C6 Ge1 Si5 [P3m1, no. 156] by PBEsol -> unit cell volume 127.2 Å³, number of atoms in the cell 12
silicon carbide [P6₃/mmc, no. 194] by PET-OMAD-S (machine-learned potential) -> unit cell volume 86.96 Å³, number of atoms in the cell 8
Fe1 Hf2 Zn1 [P4/mmm, no. 123] by r²SCAN -> conventional cell volume (Z = 1) 67.52 Å³
Fe2 Ni1 Pt1 [P3m1, no. 156] by SevenNet-0 (machine-learned potential) -> cell volume V (4 atoms) 49.27 Å³, volume per atom 12.32 Å³
Ag2 Ca4 Pd1 [R3̄m, no. 166] by r²SCAN -> cell volume (hexagonal axes) 572.7 Å³, number of atoms in the cell 21
O8 Si1 Sn1 Zn4 [I4̄, no. 82] by r²SCAN -> volume of the unit cell 345.3 Å³, number of formula units Z 2
Th1 Zn2 [P6/mmm, no. 191] by rVV10 -> conventional cell volume (3 atoms) 66.04 Å³
PbZrO2Se [P4/mmm] by PBEsol -> conventional cell volume (Z = 1) 93.04 Å³
ZrFeRu2C [P4/mmm] by r²SCAN -> unit cell volume 65.10 Å³, number of formula units Z 1
lanthanum sulfide chloride [P2₁/c, no. 14] by r2SCAN+rVV10 -> cell volume V (12 atoms) 342.6 Å³
ordered CdS₀.₄Se₀.₆ [R3m, no. 160] by LDA -> unit cell volume (hexagonal axes) 780.5 Å³, number of atoms in the cell 30
Cu7Au5 [C2/m] by r²SCAN -> unit cell volume (24 atoms) 338.9 Å³
Co6 Fe1 [C2/m, no. 12] by r2SCAN+rVV10 -> unit cell volume (Z = 2) 153.3 Å³
Al1 B1 N2 [Amm2, no. 38] by r2SCAN+rVV10 -> unit cell volume 254.3 Å³, number of atoms in the cell 24
Mg(ClO4)2 [P21/c] by r²SCAN -> volume of the conventional unit cell (Z = 2) 282.9 Å³
C28H40N2 [P-1] by r2SCAN+rVV10 -> cell volume V 588.7 Å³, number of atoms in the cell 70